Simulation summary

Y2Sn5 (space group No. 59) | DFT (r2SCAN) | largest phonon frequency in the Brillouin zone 184 1/cm | average phonon frequency ⟨ω⟩ 111 1/cm | Debye temperature θD from the average phonon frequency 212 K | maximum phonon gap 0 1/cm | ZPE 20.6 meV per atom | mass-specific isochoric heat capacity at 298 K 0.220 J/g·K
MgSb2Se4 (space group No. 12) | r²SCAN+rVV10 | largest phonon frequency in the Brillouin zone 279 1/cm | maximum ωLO(Γ) 278 1/cm | average phonon frequency ⟨ω⟩ 134 1/cm | Debye temperature θD from the average phonon frequency 257 K | maximum phonon gap 0 1/cm | ZPE 24.9 meV per atom
beta-tellurium dioxide | r²SCAN+rVV10 | largest phonon frequency in the Brillouin zone 773 1/cm | maximum ωLO(Γ) 773 1/cm | average phonon frequency ⟨ω⟩ 329 1/cm | Debye temperature θD from the average phonon frequency 632 K | maximum phonon gap 50 1/cm | ZPE 61.3 meV per atom [expt.: TeO2 (tetragonal): Debye temperature 232 K (single crystal, calorimetric, low-temperature limit, from 0.06-0.28 K heat capacity, relaxation calorimetry)]
NaGaO2 (space group R-3m) | DFT (r2SCAN) | largest phonon frequency in the Brillouin zone 632 1/cm | maximum ωLO(Γ) 631 1/cm | average phonon frequency ⟨ω⟩ 341 1/cm | Debye temperature θD from the average phonon frequency 654 K | maximum phonon gap 0 1/cm | ZPE 63.4 meV per atom
open-framework Si (Si24) (space group Cmcm) | DFT (r2SCAN) | largest phonon frequency in the Brillouin zone 536 1/cm | average phonon frequency ⟨ω⟩ 330 1/cm | Debye temperature θD from the average phonon frequency 632 K | maximum phonon gap 0 1/cm | ZPE 61.3 meV per atom | mass-specific isochoric heat capacity at 298 K 0.707 J/g·K [expt.: Si (Fd-3m): Debye temperature 640 K (bulk value)]
4M-yttrium fluoroselenide | DFT (r2SCAN) | largest phonon frequency in the Brillouin zone 485 1/cm | average phonon frequency ⟨ω⟩ 191 1/cm | Debye temperature θD from the average phonon frequency 366 K | maximum phonon gap 0 1/cm | ZPE 35.4 meV per atom | mass-specific isochoric heat capacity at 298 K 0.367 J/g·K
ordered Ba0.5Ca0.5RuO4 (space group No. 148) | DFT (r2SCAN) | largest phonon frequency in the Brillouin zone 852 1/cm | average phonon frequency ⟨ω⟩ 321 1/cm | Debye temperature θD from the average phonon frequency 617 K | maximum phonon gap 381 1/cm | ZPE 59.8 meV per atom | mass-specific isochoric heat capacity at 298 K 0.466 J/g·K
Tl3SbS3 (space group No. 160) | r²SCAN+rVV10 | largest phonon frequency in the Brillouin zone 343 1/cm | maximum ωLO(Γ) 332 1/cm | average phonon frequency ⟨ω⟩ 116 1/cm | Debye temperature θD from the average phonon frequency 223 K | maximum phonon gap 83 1/cm | ZPE 21.7 meV per atom
AlSiAsSe (space group No. 156) | r²SCAN+rVV10 | largest phonon frequency in the Brillouin zone 503 1/cm | maximum ωLO(Γ) 503 1/cm | average phonon frequency ⟨ω⟩ 237 1/cm | Debye temperature θD from the average phonon frequency 455 K | maximum phonon gap 92 1/cm | ZPE 44.1 meV per atom
Mn2CrTaO6 (space group No. 146) | r²SCAN+U | largest phonon frequency in the Brillouin zone 798 1/cm | maximum ωLO(Γ) 798 1/cm | average phonon frequency ⟨ω⟩ 348 1/cm | Debye temperature θD from the average phonon frequency 667 K | maximum phonon gap 91 1/cm | ZPE 64.7 meV per atom
Zr8C5N3 (space group R-3m) | DFT (r2SCAN) | largest phonon frequency in the Brillouin zone 658 1/cm | average phonon frequency ⟨ω⟩ 358 1/cm | Debye temperature θD from the average phonon frequency 686 K | maximum phonon gap 93 1/cm | ZPE 66.5 meV per atom | mass-specific isochoric heat capacity at 298 K 0.368 J/g·K
Mg6GeO8 (space group No. 225) | DFT (r2SCAN) | largest phonon frequency in the Brillouin zone 721 1/cm | maximum ωLO(Γ) 721 1/cm | average phonon frequency ⟨ω⟩ 409 1/cm | Debye temperature θD from the average phonon frequency 784 K | maximum phonon gap 0 1/cm | ZPE 76.0 meV per atom